We ran r²SCAN on Fe5Co in P-3m1 and found that its N(EF) is 0.64 per eV per atom. We ran r²SCAN on tetragonal La2Rh5Ga2Sn in #127 and found that its N(EF) is 0.29 per eV per atom. When monoclinic SrAu2Ga5 in #12 is calculated with r²SCAN, the N(EF) is 0.28 per eV per atom. When BaCoGa6 in P4/mmm is calculated with r²SCAN, the N(EF) is 0.32 per eV per atom. When tetragonal MgIn4 in #87 is calculated with r²SCAN, the N(EF) is 0.41 per eV per atom. When hexagonal Ag6AuBi in #187 is calculated with r²SCAN, the N(EF) is 0.25 per eV per atom. We ran r²SCAN on tetragonal Ba2MgIn3Ge4 in #115 and found that its N(EF) is 0.26 per eV per atom. We ran r2SCAN+U on rhombohedral Ce6PaO12 in #148 and found that its N(EF) is 0.96 per eV per atom. When monoclinic Pt19Ge12 in #5 is calculated with r²SCAN, the N(EF) is 0.30 per eV per atom. We ran r²SCAN on rhombohedral Ag2GaBi in #166 and found that its N(EF) is 0.35 per eV per atom. We ran r²SCAN on Ti5Si2Bi in I4/mcm and found that its N(EF) is 0.84 per eV per atom. We ran r²SCAN on tetragonal TaNb4Si3 in #140 and found that its N(EF) is 0.43 per eV per atom. When Sr2CoTiO6 in P4/mmm is calculated with r2SCAN+U, the N(EF) is 0.072 per eV per atom. When SrCo2Si2 in Fddd is calculated with r²SCAN, the N(EF) is 0.44 per eV per atom. When trigonal Cu3AmS3 in #162 is calculated with r²SCAN, the N(EF) is 0.51 per eV per atom. When monoclinic Ca6CuN in #12 is calculated with r2SCAN+rVV10, the N(EF) is 0.64 per eV per atom.